Se3Sn2TaTe3 (P3m1, #156) | optB88-vdW | volume of the unit cell (9 atoms) 252.2 Å³